First-principles data

Cu4NH (#215)
functional: PBE+D3(BJ)
unit cell volume (Z = 1): 64.81 Å³
volume per atom: 10.80 Å³

Co3FeNd2Si4 (#115)
functional: PBE
unit cell volume: 155.6 Å³
number of atoms in the cell: 10

CsYZnCl6 (P312)
functional: r²SCAN+rVV10
volume of the unit cell (Z = 1): 292.2 Å³
volume per atom: 32.47 Å³

Zn2Li3NaCl8 (#166)
functional: r²SCAN+rVV10
volume of the conventional unit cell (hexagonal axes): 847.1 Å³
number of atoms in the cell: 42
volume per atom: 20.17 Å³

Na2HgBrCl3 (Amm2)
functional: LDA
cell volume: 337.2 Å³
number of formula units Z: 2

LiCu4Cd6Ga5S16 (P2)
functional: r²SCAN
unit cell volume (32 atoms): 679.4 Å³

Ni3Co4Fe7 (#99)
functional: MACE-MPA-0 (machine-learned potential)
volume of the unit cell: 163.9 Å³
number of atoms in the cell: 14
volume per atom: 11.71 Å³

ZrTiV10 (C2/m)
functional: MACE-MPA-0 (machine-learned potential)
unit-cell volume (24 atoms): 347.5 Å³